{"formula": "BaCu2Si", "sg": "Pmmn", "case": "on the lattice of BaNi2Si", "xc": "mBEEF", "density of states within about 0.2 eV of the Fermi energy [states/eV per atom]": 0.302}
{"formula": "tetragonal ScTiPd6", "sg": "#123", "case": "biaxial ε∥ = -2%, (001) plane", "xc": "vdW-DF2", "remark": "doubtful", "density of states within about 0.2 eV of the Fermi energy [states/eV per atom]": 0.350}
{"formula": "orthorhombic Ti2Mo2CN", "sg": "#44", "case": "biaxial ε∥ = -3%, (100) plane", "xc": "optB88-vdW", "density of states within about 0.2 eV of the Fermi energy [states/eV per atom]": 0.863, "energy relative to the unstrained structure [meV atom⁻¹]": 20.05, "average of the two in-plane principal stresses (tension taken as positive) [GPa]": -9.082}
{"formula": "rhombohedral PdZrF6", "sg": "#148", "case": "at 4.5 gigapascals", "xc": "PBEsol+SOC", "density of states within about 0.2 eV of the Fermi energy [states/eV per atom]": 1.075}
{"formula": "monoclinic Ga2SnTe4", "sg": "#12", "case": "lattice fixed to that of Ga2GeTe4", "xc": "AM05", "density of states within about 0.2 eV of the Fermi energy [states/eV per atom]": 0.336}
{"formula": "tetragonal Nb2ReZn", "sg": "#123", "xc": "GGA-PBEsol", "density of states within about 0.2 eV of the Fermi energy [states/eV per atom]": 0.682, "mean Fermi velocity ⟨vF⟩ [10⁵ m/s]": 3.722, "Voigt–Reuss–Hill shear modulus [GPa]": 70.93, "VRH Young's modulus [GPa]": 190.9, "C11 [GPa]": 300.7, "C12 [GPa]": 173.2}
{"formula": "tetragonal Pt4Ni", "sg": "#139", "xc": "HISS", "density of states within about 0.2 eV of the Fermi energy [states/eV per atom]": 0.464, "largest on-site spin moment [μB]": 1.374}
{"formula": "cubic Pt7Ni", "sg": "#225", "case": "biaxial ε∥ = +2%, (001) plane", "xc": "LDA", "density of states within about 0.2 eV of the Fermi energy [states/eV per atom]": 1.796, "spin polarization around the Fermi energy [%]": -22.91, "largest on-site spin moment [μB]": 0.821}
{"formula": "hexagonal Mn5Ni", "sg": "#189", "xc": "HSE", "density of states within about 0.2 eV of the Fermi energy [states/eV per atom]": 0.825, "C11 [GPa]": 358.5, "C12 [GPa]": 358.9, "C13 [GPa]": 221.9, "C33 [GPa]": 545.8, "C44 [GPa]": 101.4}
{"formula": "trigonal HfMoSi3C5", "sg": "#156", "xc": "WC", "remark": "doubtful: the average over energy may be far from the value at the Fermi level itself, and can even change the other way", "density of states within about 0.2 eV of the Fermi energy [states/eV per atom]": 0.367}
{"formula": "rhombohedral MgCd2SnO4", "sg": "#160", "case": "lattice fixed to that of MgCd2ZnO4", "xc": "LDA+U", "density of states within about 0.2 eV of the Fermi energy [states/eV per atom]": 0.162}
{"formula": "orthorhombic HfNi2Ru4Zn", "sg": "#38", "xc": "r²SCAN", "density of states within about 0.2 eV of the Fermi energy [states/eV per atom]": 0.876}
{"formula": "cubic KAl6", "sg": "#221", "xc": "r²SCAN", "density of states within about 0.2 eV of the Fermi energy [states/eV per atom]": 0.559, "C11 [GPa]": 63.55, "C12 [GPa]": 16.27, "C44 [GPa]": 0.62}
{"formula": "tetragonal Al4NSb3", "sg": "#121", "case": "uniaxial strain ε = +4.5% along [110]", "xc": "GGA-PBEsol", "density of states within about 0.2 eV of the Fermi energy [states/eV per atom]": 0.092, "energy relative to the unstrained structure [meV atom⁻¹]": 11.76, "stress along the uniaxial loading direction (positive for tension) [GPa]": 3.476}
{"formula": "WMoGe2Si2", "sg": "Amm2", "case": "(010) surface, 4.6 Å film", "xc": "GGA-PBEsol", "remark": "doubtful", "density of states within about 0.2 eV of the Fermi energy [states/eV per atom]": 0.697}
{"formula": "monoclinic Ba4PtAu", "sg": "#12", "xc": "HSE", "density of states within about 0.2 eV of the Fermi energy [states/eV per atom]": 0.639}
{"formula": "δ-TaN", "sg": "Fm-3m", "case": "at 5 GPa", "xc": "LAK", "density of states within about 0.2 eV of the Fermi energy [states/eV per atom]": 0.402, "mean Fermi velocity ⟨vF⟩ [10⁵ m/s]": 10.13}
{"formula": "HfZr3Ni2Ge2Si2", "sg": "Cm", "xc": "r²SCAN", "density of states within about 0.2 eV of the Fermi energy [states/eV per atom]": 0.544}
{"formula": "orthorhombic V5Ru", "sg": "#65", "case": "biaxial ε∥ = -1.5%, (100) plane", "xc": "HSE", "density of states within about 0.2 eV of the Fermi energy [states/eV per atom]": 0.643, "energy relative to the unstrained structure [meV atom⁻¹]": 5.766, "average of the two in-plane principal stresses (tension taken as positive) [GPa]": -5.123}
{"formula": "tetragonal UBiTe", "sg": "#129", "case": "(100) face, thickness t = 6.5 Å", "xc": "PBEsol+D4", "density of states within about 0.2 eV of the Fermi energy [states/eV per atom]": 2.435, "spin polarization around the Fermi energy [%]": 96.19, "largest on-site spin moment [μB]": 2.314}
{"formula": "BaRh2Sn", "sg": "R-3m", "xc": "HSE", "density of states within about 0.2 eV of the Fermi energy [states/eV per atom]": 0.393, "mean Fermi velocity ⟨vF⟩ [10⁵ m/s]": 6.070}
{"formula": "rhombohedral AlB", "sg": "#160", "xc": "HSE", "density of states within about 0.2 eV of the Fermi energy [states/eV per atom]": 0.168, "mean Fermi velocity ⟨vF⟩ [10⁵ m/s]": 13.18}
{"formula": "trigonal BaLaAu2Sn2", "sg": "#164", "case": "uniaxial strain ∥ [0001]: +1.5%, transverse dimensions constant", "xc": "mTASK", "density of states within about 0.2 eV of the Fermi energy [states/eV per atom]": 0.620}
{"formula": "Ti2C", "sg": "P-3m1", "case": "on the lattice of Zr2C", "xc": "r²SCAN", "density of states within about 0.2 eV of the Fermi energy [states/eV per atom]": 0.973, "mean Fermi velocity ⟨vF⟩ [10⁵ m/s]": 2.172}